Calculated properties

r2SCAN run on La3Rh7Ge2 (R-3m) finished: NN Rh–Ge separation = 2.47 Å, first-neighbor distance r(Rh–Rh) = 2.71 Å, NN La–Rh separation = 3.20 Å, NN La–Ge separation = 3.22 Å
r2SCAN run on Al2Au3Sr3 (Cmcm, No. 63) finished: NN Au–Al separation = 2.61 Å, NN Sr–Au separation = 3.17 Å
r2SCAN+U run on K2Ni(H2P2O7)2·2H2O (P-1, No. 2) finished: NN H–O separation = 0.98 Å, NN P–O separation = 1.50 Å, NN Ni–O separation = 2.06 Å, NN K–O separation = 2.76 Å
r2SCAN run on anatase (titanium dioxide) finished: NN Ti–O separation = 1.93 Å
r2SCAN run on CoFe2 (Cmmm, No. 65) finished: NN Fe–Co separation = 2.45 Å, first-neighbor distance r(Fe–Fe) = 2.46 Å
r2SCAN run on FePrSb3 (Pbcm, No. 57) finished: first-neighbor distance r(Fe–Fe) = 2.56 Å, NN Fe–Sb separation = 2.61 Å, first-neighbor distance r(Sb–Sb) = 3.01 Å, NN Pr–Sb separation = 3.24 Å
r2SCAN run on Ca2MgAl2 (Immm) finished: first-neighbor distance r(Al–Al) = 2.75 Å, NN Mg–Al separation = 2.83 Å, NN Ca–Al separation = 3.32 Å
r2SCAN run on hexagonal terbium trihydride finished: first-neighbor distance r(H–H) = 2.13 Å, NN Tb–H separation = 2.15 Å
r2SCAN+rVV10 run on RbCs2Br3 (P-3m1, No. 164) finished: NN Rb–Br separation = 3.45 Å, NN Cs–Br separation = 3.60 Å
r2SCAN+rVV10 run on C11H7NO6 (P-1) finished: NN C–H separation = 1.08 Å, NN C–O separation = 1.21 Å, NN O–N separation = 1.23 Å, first-neighbor distance r(C–C) = 1.35 Å
r2SCAN+U run on Ba3V(BO3)3 (R-3) finished: NN B–O separation = 1.37 Å, NN V–O separation = 2.02 Å, NN Ba–O separation = 2.70 Å
r2SCAN run on W3VTa4 (Pmmm, No. 47) finished: NN Ta–W separation = 2.76 Å, NN Ta–V separation = 2.79 Å
r2SCAN+rVV10 run on C20H20N2O8 (P-1, No. 2) finished: NN H–O separation = 1.05 Å, NN C–H separation = 1.08 Å, NN H–N separation = 1.08 Å, NN C–O separation = 1.23 Å, first-neighbor distance r(C–C) = 1.34 Å
r2SCAN+rVV10 run on C12H19CuN5O2S (P-1, No. 2) finished: NN O–H separation = 1.04 Å, NN C–H separation = 1.09 Å, NN C–N separation = 1.17 Å, NN O–N separation = 1.29 Å, NN C–S separation = 1.64 Å, NN Cu–N separation = 1.96 Å
r2SCAN run on TbPd2Ga (Pnma) finished: NN Pd–Ga separation = 2.53 Å, NN Tb–Ga separation = 2.99 Å
r2SCAN run on Ir4Ge5 (P21/m) finished: NN Ir–Ge separation = 2.39 Å